[B3LYP] ordered InSe0.5S0.5 (P-6m2), +1% biaxial strain in the (0001) plane: calculated bandgap energy = 1.41 eV
[optB88-vdW] WTaSe2Te2 (P3m1): N(E) within ~0.4 eV of EF = 0.410 states/eV per atom
[r²SCAN] Cu2Mg2Ba (C2/m): E_f = -0.05 eV atom⁻¹
[r²SCAN with HSE06 band edges] Al2Sn(BO3)2F2 (I41/amd), S on F's site: ZPL (e⁻ capture at q = 0) = 2.99 eV, lattice relaxation energy for electron capture by the 0 charge state = 1.03 eV, mean phonon energy of the q → q − 1 electron-capture transition with q = 0 = 68 meV, S (Huang–Rhys, lower bound) for e⁻ capture at q = 0 = 15.3, classical electron capture barrier for charge state 0 = 0.93 eV, luminescence peak if a centre of charge 0 captures an electron radiatively = 1.96 eV
[r²SCAN] GaCo4Fe2Si (R-3m): saturation magnetic polarisation Js = 1.44 T, degree of spin polarisation at the Fermi energy = 100 %
[r²SCAN+U] Ce2PuO4Te (P4/mmm): closest Ce–O contact distance = 2.31 Å, closest Pu–O contact distance = 2.40 Å, closest Ce–Te contact distance = 3.51 Å
[r²SCAN+U shifted to the HSE06 gap] Co4Cu3TlO12 (Im-3): absorption coefficient at 589 nm from direct transitions = 3.0 per μm, theoretical maximum power conversion efficiency of a 0.5 μm thick solar cell from direct absorption = 22.3 %
[r²SCAN+rVV10] C18H18S4 (P2_1/c): closest C–H contact distance = 1.08 Å, C–C nearest-neighbor distance = 1.38 Å, closest C–S contact distance = 1.66 Å
[rev-vdW-DF2] Ir3MoHf4 (I4/mmm) (remark: doubtful: it includes the strain energy of another functional's geometry): E_f = -0.87 eV atom⁻¹
[r²SCAN] CdO (P6_3mc): compression modulus = 108 GPa [experimental value: CdO (Fm-3m): bulk modulus = 140 GPa]
[r²SCAN+rVV10] Y4BiP2 (Cmcm): E_above_hull = 14 meV per atom, cohesive energy (E_coh) = 5.29 eV atom⁻¹, ρ = 5.67 g cm⁻³, formation enthalpy with spin-orbit coupling = -1.419 eV atom⁻¹
[evGW@r²SCAN] GeSe2 (I-42d): calculated bandgap energy = 3.36 eV [experimental value: GeSe2 (amorphous): optical gap = 2.18 eV (298 K, Tauc gap)]